CsNbMoO6 (Ima2) by r2SCAN with independent particles and HSE06's gap, at 589 nm -> birefringence Δn at 589 nm for a photon energy below the direct gap 0.177, refractive index at 589 nm (for photon energies below the direct gap) 2.23
RbNbB2O6 (Pmn21) by r2SCAN with independent particles and HSE06's gap, at 589 nm -> birefringence Δn at 589 nm for a photon energy below the direct gap 0.031, refractive index at 589 nm (for photon energies below the direct gap) 1.79
CsBr2F (P4/mmm) by r2SCAN+rVV10 with independent particles and HSE06's gap, at 589 nm -> birefringence Δn at 589 nm for a photon energy below the direct gap 0.937
BaNiO2 (Cmcm) by r2SCAN+rVV10 with independent particles and HSE06's gap, at 589 nm -> birefringence Δn at 589 nm for a photon energy below the direct gap 0.357, refractive index at 589 nm (for photon energies below the direct gap) 2.23
karrooite (MgTi2O5) (Cmcm) by r2SCAN with independent particles and HSE06's gap, at 589 nm -> birefringence Δn at 589 nm for a photon energy below the direct gap 0.100, refractive index at 589 nm (for photon energies below the direct gap) 2.15
NaCaTaSe2S2 (Pnma) by r2SCAN+rVV10 with independent particles and HSE06's gap, at 589 nm -> birefringence Δn at 589 nm for a photon energy below the direct gap 0.017, refractive index at 589 nm (for photon energies below the direct gap) 2.39
Zn2SbBF4 (Pna21) by r2SCAN+rVV10 with independent particles and HSE06's gap, at 589 nm -> birefringence Δn at 589 nm for a photon energy below the direct gap 0.155, refractive index at 589 nm (for photon energies below the direct gap) 2.17
CsTaN2 (I-42d) by r2SCAN+rVV10 with independent particles and HSE06's gap, at 589 nm -> birefringence Δn at 589 nm for a photon energy below the direct gap 0.009, refractive index at 589 nm (for photon energies below the direct gap) 2.48
SrSbF5 (Pbcm) by r2SCAN+rVV10 with independent particles and HSE06's gap, at 589 nm -> birefringence Δn at 589 nm for a photon energy below the direct gap 0.049, refractive index at 589 nm (for photon energies below the direct gap) 1.64
Br4Cl3F (Amm2) by r2SCAN+rVV10 with independent particles and HSE06's gap, at 589 nm -> birefringence Δn at 589 nm for a photon energy below the direct gap 1.379, refractive index at 589 nm (for photon energies below the direct gap) 2.38
BrF3 (Cmc21) by r2SCAN with independent particles and HSE06's gap, at 589 nm -> birefringence Δn at 589 nm for a photon energy below the direct gap 0.529, refractive index at 589 nm (for photon energies below the direct gap) 1.74
Sb12B2O21 (P1) by r2SCAN with independent particles and HSE06's gap, at 589 nm -> birefringence Δn at 589 nm for a photon energy below the direct gap 0.157, refractive index at 589 nm (for photon energies below the direct gap) 2.12
NaBeAs (P63/mmc) by r2SCAN+rVV10 with independent particles and HSE06's gap, at 589 nm -> birefringence Δn at 589 nm for a photon energy below the direct gap 0.341, refractive index at 589 nm (for photon energies below the direct gap) 3.10
Hg4Sb4O5Br6 (P21/c) by r2SCAN with independent particles and HSE06's gap, at 589 nm -> birefringence Δn at 589 nm for a photon energy below the direct gap 0.418, refractive index at 589 nm (for photon energies below the direct gap) 2.23
AuPO4 (C2/c) by r2SCAN+rVV10 with independent particles and HSE06's gap, at 589 nm -> birefringence Δn at 589 nm for a photon energy below the direct gap 0.317, refractive index at 589 nm (for photon energies below the direct gap) 2.03
Sr3SnCl8 (I4/mmm) by r2SCAN+rVV10 with independent particles and HSE06's gap, at 589 nm -> birefringence Δn at 589 nm for a photon energy below the direct gap 0.002, refractive index at 589 nm (for photon energies below the direct gap) 1.89
Si2As6O7 (R-3) by r2SCAN with independent particles and HSE06's gap, at 589 nm -> birefringence Δn at 589 nm for a photon energy below the direct gap 0.376, refractive index at 589 nm (for photon energies below the direct gap) 2.10
Hg3TiMoO2F8 (Pc) by r2SCAN with independent particles and HSE06's gap, at 589 nm -> birefringence Δn at 589 nm for a photon energy below the direct gap 0.607, refractive index at 589 nm (for photon energies below the direct gap) 2.14
Rb2CuTaS4 (Fddd) by r2SCAN+rVV10 with independent particles and HSE06's gap, at 589 nm -> birefringence Δn at 589 nm for a photon energy below the direct gap 0.227, refractive index at 589 nm (for photon energies below the direct gap) 2.26